Calculated properties

1. hexagonal NbCrSe2 (niobium chromium selenide) (space group P-6m2): PBEsol (remark: not the ground state) volume of the conventional unit cell 81.37 Å³, number of atoms in the cell 4
2. tetragonal intermetallic Ir5Pt3 (space group P4/mmm): r2SCAN+rVV10 conventional cell volume (Z = 1) 115.9 Å³
3. orthorhombic CsRbMgCdP2 (space group Pmm2): PET-MAD-S 1.6 (machine-learned potential) cell volume V (6 atoms) 169.6 Å³, volume per atom 28.27 Å³
4. monoclinic ordered TaAs1.5P0.5 (space group Cm): PBEsol cell volume (12 atoms) 206.0 Å³
5. monoclinic Cs3Fe2Cl9 (cesium iron chloride) (space group C2/m): r2SCAN+U+rVV10 cell volume 772.8 Å³, number of formula units Z 2, volume per atom 27.60 Å³
6. Ca9Te2SeC9 (space group P-62m): r2SCAN cell volume (Z = 1) 422.4 Å³
7. In3As5F12 (space group Cc): r2SCAN+rVV10 cell volume 1422 Å³, number of atoms in the cell 80
8. tetragonal PbSe2 (lead diselenide) (space group I4/mcm): r2SCAN+rVV10 unit cell volume 321.0 Å³, number of atoms in the cell 12, volume per atom 26.75 Å³
9. monoclinic Ba4Ga2HfTeO12 (space group C2/m): r2SCAN unit-cell volume 542.4 Å³, number of atoms in the cell 40, volume per atom 13.56 Å³
10. orthorhombic Mg2InSbN4 (space group Pmn21): r2SCAN cell volume 222.6 Å³, number of formula units Z 2, volume per atom 13.91 Å³
11. NiV2O6 (space group C2/m): r2SCAN+U cell volume (Z = 2) 198.7 Å³
12. orthorhombic MgB2C2 (space group Pnnm): HSE06 unit cell volume (Z = 2) 91.80 Å³, volume per atom 9.180 Å³
13. WNi6Ge (space group P4/mmm): r2SCAN volume of the unit cell (Z = 1) 91.12 Å³
14. monoclinic CsLi3Fe4F12 (cesium lithium iron fluoride) (space group Pm): PBE+U unit cell volume 255.2 Å³, number of formula units Z 1
15. Pb2CrWO6 (space group I4mm): r2SCAN+U unit cell volume (Z = 2) 251.6 Å³
16. KNaCd2Bi2 (space group P-3m1): r2SCAN cell volume V 189.1 Å³, number of formula units Z 1